DFT results

| Formula | Symmetry | Case | Method | Median mean free path of heat carriers [nm] | v_median of heat-carrying phonons [km s⁻¹] | κ-weighted median phonon relaxation time [ps] |
|---|---|---|---|---|---|---|
| Sc2CF2 | No. 164 | 600 K | r2SCAN+rVV10 | 5.7 | 4.6 | 1.1 |
| LiVP2O7 | P21 | at 300 K | r2SCAN+U | 54 | 3.6 | 13 |
| RuIn3 | P42/mnm | at 600 K | r2SCAN meta-GGA | 22 | 2.1 | 11 |
| B19 TiAu | Pmma | at 600 K | r2SCAN meta-GGA | 11 | 2.0 | 5.9 |
| SrB2C2 | No. 140 | 300 K | r2SCAN meta-GGA | 33 | 6.6 | 4.7 |
| FeB4O7 | No. 11 | 600 K | r2SCAN+U | 6.8 | 4.4 | 1.8 |
| La2Zr2O7 | C2/m | at 600 K | r2SCAN meta-GGA | 14 | 2.9 | 4.3 |
| CuSi2P3 | No. 9 | 600 K | r2SCAN meta-GGA | 200 | 4.1 | 42 |
| hexagonal YPO4 | P6222 | at 300 K | r2SCAN meta-GGA | 18 | 3.5 | 4.5 |
| magnesium nickel iron oxide MgNiFe4O8 | No. 12 | 600 K | r2SCAN+U | 55 | 4.0 | 12 |
| strontium chromium vanadium oxide SrCrVO5 | No. 15 | 300 K | r2SCAN+U | 15 | 3.0 | 4.4 |
| Ba2IrNbO6 | Fm-3m | at 600 K | r2SCAN meta-GGA | 16 | 3.0 | 5.5 |
| ZnCoSi2O6 | C2/c | at 300 K | r2SCAN+U | 35 | 3.4 | 9.3 |
| beta-HfB2O5 | - | 600 K | r2SCAN meta-GGA | 44 | 4.1 | 11 |
| rubidium aluminum antimonide Rb6AlSb3 | No. 11 | 300 K | r2SCAN+rVV10 | 7.4 | 1.3 | 6.0 |
| cesium terbium zinc selenide CsTbZnSe3 | No. 63 | 300 K | r2SCAN+rVV10 | 15 | 1.5 | 11 |
| K2NaGaP2 | Ibam | at 300 K | r2SCAN+rVV10 | 25 | 2.3 | 8.5 |
| chromium vanadium oxide Cr2VO5 | No. 141 | 600 K | r2SCAN+U | 12 | 3.9 | 3.2 |
| NiPdF6 | R-3 | at 600 K | r2SCAN+U | 16 | 3.2 | 5.0 |
| 15R-zinc sulfide | - | 600 K | r2SCAN meta-GGA | 120 | 2.7 | 45 |
| copper selenate | No. 15 | 600 K | r2SCAN meta-GGA | 13 | 2.6 | 4.5 |
| nickel orthosilicate olivine | - | 600 K | r2SCAN+U | 26 | 3.9 | 5.5 |
| Mg5TeSe4 | I-4m2 | at 300 K | r2SCAN+rVV10 | 59 | 2.1 | 28 |
| YInTeO6 | No. 163 | 300 K | r2SCAN meta-GGA | 65 | 3.0 | 16 |